Simulation summary

DD-RSH-CAM gives the V$_{F}$ defect in BaZnAsF (P4/nmm) a (+/0) thermodynamic transition level above the valence band edge of 1.44 eV and a (+/0) thermodynamic transition level below the conduction band edge of 0.01 eV. r²SCAN gives Cu$_3$Se$_4$ (C2/m) a C$_{44}$ of 7.3 GPa, a C$_{55}$ of 9.3 GPa, a C$_{66}$ of 32.5 GPa, a C$_{15}$ of 5.4 GPa, a C$_{25}$ of 3.4 GPa and a C$_{35}$ of 2.4 GPa. r²SCAN gives amorphous Al$_{0.6}$La$_{0.4}$O$_{0.734}$N$_{0.51}$ (remark: a learned potential made the glass) an ε$_s$ of 17.5. AM05 gives SrAu$_3$Ga$_2$ (P6/mmm) a minimum optical phonon frequency ω$_{min}$ at the Γ point (imaginary modes negative) of 37.66 cm⁻¹.